DFT results

SnNb2Ta (No. 40)
functional: r²SCAN
colour CIELAB (L*): 79
colour CIELAB (a*): 0.00
colour CIELAB (b*): 3
colour CIELAB (C*): 3

Ga2AuPd8 (No. 71)
functional: r²SCAN
colour CIELAB (L*): 83
colour CIELAB (a*): 1
colour CIELAB (b*): 4
colour CIELAB (C*): 4

Ti2FeRh (P4/mmm)
functional: r²SCAN
colour CIELAB (L*): 77
colour CIELAB (a*): 3
colour CIELAB (b*): 5
colour CIELAB (C*): 6

NH4Te2 (I-42m)
functional: r2SCAN+rVV10
colour CIELAB (L*): 86
colour CIELAB (a*): 0.00
colour CIELAB (b*): 0.00
colour CIELAB (C*): 0.00

RhMg8 (No. 139)
functional: r²SCAN
colour CIELAB (L*): 90
colour CIELAB (a*): -1
colour CIELAB (b*): 0.00
colour CIELAB (C*): 1

AuGeS (No. 38)
functional: r²SCAN
colour CIELAB (L*): 63
colour CIELAB (a*): -8
colour CIELAB (b*): -10
colour CIELAB (C*): 13

GdZnAl (P63/mmc)
functional: r²SCAN
colour CIELAB (L*): 75
colour CIELAB (a*): -1
colour CIELAB (b*): 6
colour CIELAB (C*): 6

Rh4MgB4 (No. 137)
functional: r²SCAN
colour CIELAB (L*): 77
colour CIELAB (a*): 0.00
colour CIELAB (b*): 2
colour CIELAB (C*): 2

Au5Pd6Y (No. 65)
functional: r²SCAN
colour CIELAB (L*): 78
colour CIELAB (a*): 2
colour CIELAB (b*): 1
colour CIELAB (C*): 2

Au2SrGe2 (No. 129)
functional: r²SCAN
colour CIELAB (L*): 76
colour CIELAB (a*): 3
colour CIELAB (b*): 4
colour CIELAB (C*): 5

Sn2IrLa5 (No. 55)
functional: r²SCAN
colour CIELAB (L*): 73
colour CIELAB (a*): 0.00
colour CIELAB (b*): 4
colour CIELAB (C*): 4

SnMoNb14 (No. 123)
functional: r²SCAN
colour CIELAB (L*): 80
colour CIELAB (a*): 4
colour CIELAB (b*): 2
colour CIELAB (C*): 5

GaPtNiTi (No. 119)
functional: r²SCAN
colour CIELAB (L*): 79
colour CIELAB (a*): -3
colour CIELAB (b*): 5
colour CIELAB (C*): 6

PtRuFeTa (No. 47)
functional: r²SCAN
colour CIELAB (L*): 82
colour CIELAB (a*): -1
colour CIELAB (b*): -2
colour CIELAB (C*): 3

Al5GaIr6 (No. 65)
functional: r²SCAN
colour CIELAB (L*): 72
colour CIELAB (a*): 2
colour CIELAB (b*): 3
colour CIELAB (C*): 4

MnHgTe2 (No. 160)
functional: r2SCAN+rVV10
colour CIELAB (L*): 72
colour CIELAB (a*): 1
colour CIELAB (b*): 0.00
colour CIELAB (C*): 1

Pt (No. 194)
functional: r²SCAN
colour CIELAB (L*): 90
colour CIELAB (a*): 1
colour CIELAB (b*): 5
colour CIELAB (C*): 5

Pt10LaCaSb2 (No. 148)
functional: r²SCAN
colour CIELAB (L*): 80
colour CIELAB (a*): 1
colour CIELAB (b*): -1
colour CIELAB (C*): 1

Mg2Sc6CS (No. 225)
functional: r²SCAN
colour CIELAB (L*): 76
colour CIELAB (a*): 1
colour CIELAB (b*): 4
colour CIELAB (C*): 4

Ni6LaSi4 (No. 187)
functional: r²SCAN
colour CIELAB (L*): 75
colour CIELAB (a*): 1
colour CIELAB (b*): 8
colour CIELAB (C*): 8

AuPtNi2 (No. 123)
functional: r²SCAN
colour CIELAB (L*): 85
colour CIELAB (a*): 0.00
colour CIELAB (b*): 7
colour CIELAB (C*): 7

ZnIr4La2As3 (No. 115)
functional: r²SCAN
colour CIELAB (L*): 74
colour CIELAB (a*): 1
colour CIELAB (b*): 0.00
colour CIELAB (C*): 1

Co2Ti3Zr2 (No. 12)
functional: r²SCAN
colour CIELAB (L*): 80
colour CIELAB (a*): 1
colour CIELAB (b*): 0.00
colour CIELAB (C*): 1

TaMo5 (P4/mmm)
functional: r²SCAN
colour CIELAB (L*): 81
colour CIELAB (a*): -1
colour CIELAB (b*): -1
colour CIELAB (C*): 1

Ga2Ba3Si4 (No. 12)
functional: r²SCAN
colour CIELAB (L*): 65
colour CIELAB (a*): -4
colour CIELAB (b*): -4
colour CIELAB (C*): 6

Al4NiBa (No. 63)
functional: r²SCAN
colour CIELAB (L*): 82
colour CIELAB (a*): -1
colour CIELAB (b*): 2
colour CIELAB (C*): 2

PdLaGe (No. 187)
functional: r²SCAN
colour CIELAB (L*): 70
colour CIELAB (a*): 3
colour CIELAB (b*): -2
colour CIELAB (C*): 4

C15 Ni2Gd
functional: r²SCAN
colour CIELAB (L*): 81
colour CIELAB (a*): 2
colour CIELAB (b*): 2
colour CIELAB (C*): 3

PdNiMn6N2 (No. 123)
functional: r²SCAN
colour CIELAB (L*): 75
colour CIELAB (a*): 0.00
colour CIELAB (b*): 3
colour CIELAB (C*): 3

Sc2Ir5GaB2 (P4/mbm)
functional: r²SCAN
colour CIELAB (L*): 76
colour CIELAB (a*): -2
colour CIELAB (b*): 1
colour CIELAB (C*): 2

RhLaSbO (No. 129)
functional: r²SCAN
colour CIELAB (L*): 70
colour CIELAB (a*): -2
colour CIELAB (b*): 7
colour CIELAB (C*): 7

SnTi3B (No. 221)
functional: r²SCAN
colour CIELAB (L*): 74
colour CIELAB (a*): -1
colour CIELAB (b*): -4
colour CIELAB (C*): 4